compound, symmetry, method, result
In3PAsSb, Cm, PBE+D3(BJ), cell volume V 351.8 Å³; number of atoms in the cell 12; volume per atom 29.32 Å³
Ca5Al5Sn, No. 187, r²SCAN, cell volume 277.9 Å³; number of atoms in the cell 11; volume per atom 25.26 Å³
Zn7S4TeSe2, Cm, HSE06, conventional cell volume 616.2 Å³; number of formula units Z 2; volume per atom 22.01 Å³
boron subarsenide, No. 166, PET-OMat-S (machine-learned potential), "unit-cell volume (hexagonal axes, Z = 6) 390.9 Å³"
BaO4, P2/m, SCAN+rVV10, unit cell volume (Z = 1) 75.20 Å³; volume per atom 15.04 Å³
TiTa2AgZnSn2Ge, P4, r²SCAN, unit cell volume (Z = 10) 1475 Å³
Li2NpMo2O10, No. 2, r²SCAN, unit-cell volume 225.3 Å³; number of atoms in the cell 15
Nb5NiGe3, No. 193, r²SCAN, volume of the unit cell 287.8 Å³; number of formula units Z 2; volume per atom 15.99 Å³
Ti2WN4, No. 65, r²SCAN, unit cell volume 149.2 Å³; number of formula units Z 2
GeSnO2, P4mm, PBEsol, conventional cell volume 61.41 Å³; number of formula units Z 1
La8As5S3, No. 166, MS1, cell volume (hexagonal axes) 1345 Å³; number of formula units Z 3; volume per atom 28.03 Å³
CaY2Au6, No. 139, r²SCAN, volume of the unit cell 377.1 Å³; number of formula units Z 2; volume per atom 20.95 Å³